First-principles data

Compound	Space group	Functional	Remark	Result
orthorhombic SrMgSn	Pnma	HSE06 + SOC	-	undoped Seebeck coefficient (a, 300 K) 22 μV/K; undoped Seebeck coefficient (a, 600 K) 44 μV/K; undoped Seebeck coefficient (a, 900 K) 44 μV/K; undoped Seebeck coefficient (b, 300 K) -44 μV/K; undoped Seebeck coefficient (b, 600 K) -94 μV/K; undoped Seebeck coefficient (b, 900 K) -111 μV/K
monoclinic Cu$_2$ZnGeTe$_3$S	Cm	HSE06 + SOC	-	undoped Seebeck coefficient (third, 300 K) -509 μV/K; undoped Seebeck coefficient (third, 600 K) -298 μV/K; undoped Seebeck coefficient (third, 900 K) -216 μV/K
monoclinic CuAlTeSe	Cc	r2SCAN + SOC	-	undoped Seebeck coefficient (best conducting, 900 K) -569 μV/K; undoped Seebeck coefficient (second, 900 K) -579 μV/K; undoped Seebeck coefficient (third, 900 K) -614 μV/K
orthorhombic CoAs$_2$	Pnnm	HSE06 + SOC	-	undoped Seebeck coefficient (a, 300 K) 4 μV/K; undoped Seebeck coefficient (a, 600 K) 10 μV/K; undoped Seebeck coefficient (a, 900 K) 13 μV/K; undoped Seebeck coefficient (b, 300 K) 1 μV/K; undoped Seebeck coefficient (b, 600 K) 2 μV/K; undoped Seebeck coefficient (b, 900 K) -2 μV/K
Ag2InGaTe2Se2	C2	r2SCAN + SOC	The undoped crystal's own electrons and holes change the coefficient by 10 μV/K or more up to 10¹⁸ per cm³ at 600 K and up to 10¹⁹ at 900 K, and the second set's often at heavier doping and lower temperature too. Those values, of which some even have their sign reversed, hang on the gap, and on giving electrons and holes the same relaxation time. r2SCAN usually makes a gap too narrow. HSE06 gives these bands a gap of 0.99 eV	undoped Seebeck coefficient (300 K) -708 μV/K; undoped Seebeck coefficient (600 K) -359 μV/K; undoped Seebeck coefficient (900 K) -244 μV/K
In2AsP	P-4m2	r2SCAN + SOC	The undoped crystal's own electrons and holes change the coefficient by 10 μV/K or more up to 10¹⁸ per cm³ at 600 K and up to 10¹⁹ at 900 K, and the second set's often at heavier doping and lower temperature too. Those values hang on the gap, and on giving electrons and holes the same relaxation time. r2SCAN usually makes a gap too narrow. HSE06 gives these bands a gap of 0.81 eV	undoped Seebeck coefficient (300 K) -720 μV/K; undoped Seebeck coefficient (600 K) -337 μV/K; undoped Seebeck coefficient (900 K) -210 μV/K
monoclinic Sc$_2$S$_3$	C2/m	r2SCAN + SOC	-	undoped Seebeck coefficient (600 K) -290 μV/K; undoped Seebeck coefficient (900 K) -198 μV/K
monoclinic BaAs$_2$	Pc	r2SCAN + SOC	The undoped crystal's own electrons and holes change the coefficient by 10 μV/K or more up to 10¹⁹ per cm³ at 600 K and up to 10²⁰ at 900 K, and the second set's often at heavier doping and lower temperature too. Those values, of which some even have their sign reversed, hang on the gap, and on giving electrons and holes the same relaxation time. r2SCAN usually makes a gap too narrow. HSE06 gives these bands a gap of 0.82 eV	undoped Seebeck coefficient (third, 300 K) -430 μV/K; undoped Seebeck coefficient (third, 600 K) -218 μV/K; undoped Seebeck coefficient (third, 900 K) -123 μV/K